Simulation summary

At the SCAN+rVV10 level, L12-ordered CoPt3 (remark: doubtful: the run may have ended in a false, metastable or unconverged electronic or spin state) shows a total magnetic moment per formula unit of 3.19 μ_B.
According to r2SCAN, MoCrNiRu [Pmmm] has a total magnetic moment per formula unit of 0.00 μ_B.
According to rev-vdW-DF2, HfTe3 (hafnium tritelluride) [P21/m] has a total magnetic moment per formula unit of 0.00 μ_B.
According to r2SCAN, Ti5Si2Sb2 [Cmce] has a total magnetic moment per formula unit of 0.00 μ_B.
At the PBE level, Nd2MgTe4 [Fd-3m] (remark: 4f moments left out) shows a total magnetic moment per formula unit of 0.00 μ_B.
According to r2SCAN, CrMg3 [I4/mmm] (remark: another spin order may be lower) has a total magnetic moment per formula unit of 4.28 μ_B.
According to r2SCAN, RbC4O3N2H4I [P21/c] has a total magnetic moment per formula unit of 0.00 μ_B.
At the r2SCAN level, Mn2SbFeO6 [P21/c] (remark: other calculations of this phase find no net moment) shows a total magnetic moment per formula unit of 5.0 μ_B.